DFT results

crystal; symmetry; system; functional; remark; result
SrLaMgTaO6; Pc; N on O's site, site 2a at 0.5 0.03 0.71; r²SCAN with HSE06 band edges; further charges may be stable; "ZPL energy for electron capture by the 0 charge state 3.71 eV; relaxation energy for electron capture in charge state 0 1.33 eV; average phonon energy for electron capture in charge state 0 51 meV; HR factor S, lower limit (e⁻ capture, charge state 0) 25.9; emission peak energy for radiative electron capture in charge state 0 2.38 eV"
CdCON₂H₄Cl₂; P1̄; europium-for-cadmium substitution; r²SCAN+rVV10 with HSE06 band edges; -; "ZPL energy for electron capture by the +1 charge state 3.18 eV; relaxation energy for electron capture in charge state +1 0.61 eV; average phonon energy for electron capture in charge state +1 58 meV; HR factor S, lower limit (e⁻ capture, charge state +1) 10.4; classical barrier for nonradiative electron capture in the +1 charge state 2.72 eV; emission peak energy for radiative electron capture in charge state +1 2.57 eV"
strontium tungsten oxide SrWO₄; P4/nbm; samarium-for-strontium substitution; r²SCAN with HSE06 band edges; further charges may be stable; "zero-phonon line for hole capture in charge state 0 4.23 eV; Franck–Condon relaxation energy on hole trapping by the 0 charge state 1.03 eV; average phonon energy for hole capture in charge state 0 81 meV; lower bound on the HR factor for hole capture at charge 0 12.7; classical hole capture barrier (q = 0) 2.49 eV; PL peak position for radiative hole capture by the 0 charge state 3.20 eV"
Li₂Mg₂(SO₄)₃; Pbcn; oxygen vacancy, 8d: 0.18, 0.17, 0.74; r²SCAN with HSE06 band edges; further charges may be stable; "ZPL energy for electron capture by the +1 charge state 6.12 eV; relaxation energy for electron capture in charge state +1 2.07 eV; average phonon energy for electron capture in charge state +1 92 meV; HR factor S, lower limit (e⁻ capture, charge state +1) 22.4; classical barrier for nonradiative electron capture in the +1 charge state 1.98 eV; emission peak energy for radiative electron capture in charge state +1 4.05 eV"
CsNO₂; P3₁21; interstitial hydrogen; r²SCAN with HSE06 band edges; -; "ZPL energy for electron capture by the +1 charge state 2.20 eV; relaxation energy for electron capture in charge state +1 1.27 eV; classical barrier for nonradiative electron capture in the +1 charge state 0.17 eV"
RbTi2Br9; P2/c; interstitial Ti; r²SCAN+rVV10 with HSE06 band edges; further charges may be stable; "zero-phonon line for hole capture in charge state +1 1.47 eV; Franck–Condon relaxation energy on hole trapping by the +1 charge state 0.18 eV; average phonon energy for hole capture in charge state +1 26 meV; lower bound on the HR factor for hole capture at charge +1 6.7; classical hole capture barrier (q = +1) 2.36 eV; PL peak position for radiative hole capture by the +1 charge state 1.29 eV"
LiGeSe₂; P1̄; antimony-for-selenium substitution, crystallographic site 2i, (x, y, z) = (0.29, 0.78, 0.4); r²SCAN with HSE06 band edges; further charges may be stable; "zero-phonon line for hole capture in charge state -1 1.12 eV; Franck–Condon relaxation energy on hole trapping by the -1 charge state 0.35 eV; average phonon energy for hole capture in charge state -1 27 meV; lower bound on the HR factor for hole capture at charge -1 13.0; classical hole capture barrier (q = -1) 0.43 eV; PL peak position for radiative hole capture by the -1 charge state 0.78 eV"
CsOH·3H2O; P21/c; K on Cs's site; r²SCAN+rVV10 with HSE06 band edges; -; "ZPL energy for electron capture by the +1 charge state 4.61 eV; relaxation energy for electron capture in charge state +1 2.12 eV; average phonon energy for electron capture in charge state +1 137 meV; classical barrier for nonradiative electron capture in the +1 charge state 0.73 eV; emission peak energy for radiative electron capture in charge state +1 2.49 eV; emission bandwidth at 300 K for electron capture by a center of charge +1 1.28 eV"
CdI2-type HfS₂; -; tungsten-for-hafnium substitution; HSE06; -; "zero-phonon line for hole capture in charge state -1 1.11 eV; Franck–Condon relaxation energy on hole trapping by the -1 charge state 0.40 eV; average phonon energy for hole capture in charge state -1 33 meV; lower bound on the HR factor for hole capture at charge -1 12.2; classical hole capture barrier (q = -1) 0.31 eV; PL peak position for radiative hole capture by the -1 charge state 0.71 eV"
Ag₂Al₂TeSe₃; C2; selenium-on-aluminum antisite defect; r²SCAN+rVV10 with HSE06 band edges; further charges may be stable; "ZPL energy for electron capture by the 0 charge state 1.25 eV; relaxation energy for electron capture in charge state 0 0.31 eV; average phonon energy for electron capture in charge state 0 19 meV; HR factor S, lower limit (e⁻ capture, charge state 0) 16.5; classical barrier for nonradiative electron capture in the 0 charge state 0.71 eV; emission peak energy for radiative electron capture in charge state 0 0.94 eV"
Mg₃SeS₂; Immm; magnesium vacancy, site at 0 0 0, multiplicity 2, Wyckoff letter a; r²SCAN with HSE06 band edges; further charges may be stable; "ZPL energy for electron capture by the -1 charge state 2.32 eV; relaxation energy for electron capture in charge state -1 0.62 eV; average phonon energy for electron capture in charge state -1 36 meV; HR factor S, lower limit (e⁻ capture, charge state -1) 17.1; classical barrier for nonradiative electron capture in the -1 charge state 1.16 eV; emission peak energy for radiative electron capture in charge state -1 1.70 eV"
Sb₂Te₃; C2/m; antimony self-interstitial; r²SCAN+rVV10 with HSE06 band edges; "further charges may be stable; From another starting structure this defect rearranged the whole cell, so a lower form exists, its energies are upper limits, and its levels may be wrong"; "zero-phonon line for hole capture in charge state +2 0.33 eV; Franck–Condon relaxation energy on hole trapping by the +2 charge state 0.15 eV; average phonon energy for hole capture in charge state +2 10 meV; lower bound on the HR factor for hole capture at charge +2 15.3; classical hole capture barrier (q = +2) 0.05 eV"
foordite (SnNb₂O₆); -; chlorine-for-oxygen substitution, Wyckoff position 8f (0.07, 0.08, 0.59); r²SCAN with HSE06 band edges; further charges may be stable; "zero-phonon line for hole capture in charge state 0 2.09 eV; Franck–Condon relaxation energy on hole trapping by the 0 charge state 0.54 eV; average phonon energy for hole capture in charge state 0 75 meV; lower bound on the HR factor for hole capture at charge 0 7.2; classical hole capture barrier (q = 0) 1.11 eV; PL peak position for radiative hole capture by the 0 charge state 1.55 eV"
Tb₃WO₆(BO₃); P6₃; oxygen self-interstitial; r²SCAN with HSE06 band edges; -; "zero-phonon line for hole capture in charge state -2 2.76 eV; classical hole capture barrier (q = -2) 0.26 eV"
Mg3ZnO4; P4/mmm; interstitial Zn; r²SCAN with HSE06 band edges; further charges may be stable; "zero-phonon line for hole capture in charge state +1 3.72 eV; Franck–Condon relaxation energy on hole trapping by the +1 charge state 0.85 eV; average phonon energy for hole capture in charge state +1 74 meV; lower bound on the HR factor for hole capture at charge +1 11.5; classical hole capture barrier (q = +1) 2.43 eV; PL peak position for radiative hole capture by the +1 charge state 2.87 eV"
La₂O₂Te; I4/mmm; fluorine-for-tellurium substitution; r²SCAN with HSE06 band edges; -; "zero-phonon line for hole capture in charge state 0 2.29 eV; Franck–Condon relaxation energy on hole trapping by the 0 charge state 0.60 eV; PL peak position for radiative hole capture by the 0 charge state 1.69 eV; FWHM at 300 K of the luminescence from hole capture by a centre of charge 0 0.44 eV"